Task: estimate the r²SCAN+U result for SrCu2(BO3)2 (space group I-42m).
Answer: EFG V_zz (Sr) -0.50 ×10²¹ V/m², asymmetry parameter η of the Sr EFG tensor 0.60, abs(C_Q) for Sr 3.69 MHz, maximum strontium nuclear quadrupole resonance (NQR) frequency 0.598 MHz, EFG V_zz (Cu) -8.81 ×10²¹ V/m² and asymmetry parameter η of the Cu EFG tensor 0.26

Task: estimate the r²SCAN result for RhPd3Pt4 (space group I4/mmm).
Answer: total magnetic moment per atom 0.37 μB per atom

Q: What does r²SCAN give for amorphous Mo72Ni16Nb12 (remark: a learned potential made the glass; some cells are partly ordered; not converged)?
A: The absolute thermoelectric power at 300 K is 3.0 uV/K.

Task: estimate the r²SCAN result for Y4NSe2S (space group P2/m).
Answer: intensity reflection coefficient at 450 nm 16 %, intensity reflection coefficient at 550 nm 41 %, intensity reflection coefficient at 633 nm 51 % and intensity reflection coefficient at 650 nm 52 %

Q: What does SevenNet-l3i5 (machine-learned potential) give for YTiNi (space group Pnma) (on the lattice of ScTiNi) (remark: doubtful: it relaxed to a cell whose proportions differ from the given one's by over 8%)?
A: The bulk modulus K is 131 GPa.

Q: What does r²SCAN+rVV10 shifted to the HSE06 gap give for C16H8Ag2F6N2O4 (space group C2/c)?
A: The principal refractive index at 589 nm (axis inclined 30° to c) is 1.71, the real part of the refractive index at 589 nm with the electric field 11° off the a axis is 2.07 and the refractive index along the b axis at 589 nm is 2.17.

Q: What does r²SCAN give for Ca2Ni7 (space group R-3m)?
A: The bulk modulus K is 122 GPa.

Task: estimate the HSE06 result for Ca2HoUO6 (space group R3) (remark: 4f moments left out).
Answer: largest magnitude of the magnetisation integrated over one U-centred atomic sphere 0.88 Bohr magnetons

Task: estimate the MACE-MPA-0 (machine-learned potential) result for Ba2LaPdO6 (space group Fm-3m).
Answer: G_Hill 42.38 GPa, modulus of elasticity (Hill average) 111.6 GPa, C11 187.7 GPa, C12 57.94 GPa, C44 31.67 GPa and VRH Poisson's ratio 0.316

Q: What does rVV10 give for BeMgSn2As4 (space group I-42m)?
A: The cell volume per atom is 25.9 Å^3/atom.

Q: What does r²SCAN+D3(BJ) give for C2HI5 (space group Pnma) (at 1.5 GPa)?
A: The cell volume per atom is 28.6 Å^3/atom.

As measured, unstrained WSe2 (P63/mmc) has a = 3.3 Å. As measured, unstrained WSe2 (hexagonal, P63/mmc) has a density of 9.2 g/cm³ (298 K).
Task: estimate the r²SCAN+D3(BJ) result for 2H-WSe2 (-3% uniaxial strain along [0001]).
Answer: cell parameter a 3.305 Å, unit-cell edge length c 12.68 Å, density 9.460 g/cc, average nearest-neighbor distance 2.528 Å, shortest center-to-vertex distance in the W coordination polyhedron 2.528 Å and maximum distance from W to its first-shell neighbors 2.528 Å

Q: What does HSE06 give for HfTaW4 (space group Cmmm) (on the lattice of TiTaW4)?
A: The calculated VBM–CBM gap is 0.00 eV.

Task: estimate the r²SCAN+rVV10 result for Bi4VTe7 (space group P-3m1).
Answer: 1D u_rms(Bi) at 298 K 0.120 Å, 1D u_rms(V) at 298 K 0.100 Å and 1D u_rms(Te) at 298 K 0.107 Å

Task: estimate the r²SCAN result for Na2Al2SiS6 (space group Cc).
Answer: energy above hull (E_hull) 0.0 meV atom⁻¹, crystal binding energy relative to isolated atoms 4.15 eV/atom and density 2.10 g/cc

Q: What does r²SCAN give for Ti3Nb13 (space group Amm2)?
A: The 3d orbital population per Ti atom (occupied states) is 2.7, the Ti 3d-band center vs. E_F (occupied states) is -1.18 eV, the 4d orbital population per Nb atom (occupied states) is 4.3 and the Nb 4d-band center vs. E_F (occupied states) is -1.66 eV.